{"formula": "Ti6Ni5Pd", "sg": "C2/m", "xc": "r²SCAN", "field gradient Vzz (Pd) [×10²¹ V/m²]": -5.34, "field gradient's asymmetry (Pd)": 0.26, "quadrupole coupling size (Pd) [MHz]": 85.1, "highest NQR line (Pd) [MHz]": 25.2}
{"formula": "Pt4Ag3", "sg": "Cm", "xc": "r²SCAN", "reflectance (450 nm) [%]": 61, "reflectance (550 nm) [%]": 66, "reflectance (633 nm) [%]": 68, "reflectance (650 nm) [%]": 68}
{"formula": "A15 Cr3Si", "xc": "revTPSS", "net magnetic moment [μB/atom]": 0.00}
{"formula": "rock-salt SnAs", "sg": "Fm-3m", "xc": "r²SCAN", "states at Fermi level with spin-orbit coupling [per eV per atom]": 0.31}